Simulation summary

Task: estimate the DFT-r2SCAN result for Sr2GaTaO6 (I4/m).
Answer: calculated band gap 4.61 eV

Task: estimate the DFT-HSE06 result for AgScCr2O8 (I-4m2).
Answer: calculated band gap 1.77 eV

Task: estimate the DFT-r2SCAN result for AlPTe3Se (P1).
Answer: calculated band gap 0.56 eV

Q: What does r2SCAN+rVV10 give for C18H15Cl2N3O2 (P-1)?
A: The calculated band gap is 3.25 eV.

Q: What does r2SCAN+SOC give for a (100)-oriented YNbSi surface (I4/mmm) (7.9 Å slab)?
A: The calculated band gap is 0.00 eV.

Task: estimate the LDA (VWN) result for CrAu2 (I4/mmm) (+2.4% uniaxial strain along [001], other dimensions held).
Answer: calculated band gap 0.00 eV

Task: estimate the r2SCAN+rVV10 result for Tl3Ce2USe6 (C2/m).
Answer: calculated band gap 0.70 eV

Q: What does HSE06+D3(BJ) give for HfSn2S4Se2 (Cm) (+2.4% biaxial strain in the (001) plane, other dimensions held)?
A: The calculated band gap is 1.08 eV.

Q: What does optB88-vdW give for MgPt2Cd (I4/mmm)?
A: The calculated band gap is 0.00 eV.

Q: What does DFT-r2SCAN give for PrNiGe3 (Cmmm) (remark: 4f levels left out)?
A: The calculated band gap is 0.00 eV.

Task: estimate the DFT-r2SCAN result for VGaSn (Pnma).
Answer: calculated band gap 0.00 eV

Q: What does DFT-r2SCAN give for La2PtCu (Amm2)?
A: The calculated band gap is 0.00 eV.

Task: estimate the DFT-HSE06 result for In3GaAl2AsSb5 (P1).
Answer: calculated band gap 0.91 eV

Q: What does DFT-HSE06 give for Th2Os2Ge2C (C2/m)?
A: The calculated band gap is 0.00 eV.

Q: What does DFT-HSE06 give for alpha-Ca2P2O7?
A: The calculated band gap is 7.45 eV.
In experiments on Ca2P2O7 (phase not stated), the optical gap is 8.3 eV.

Task: estimate the HSE06+D3 result for Er2TeS2 (Immm) (remark: 4f levels left out).
Answer: calculated band gap 2.37 eV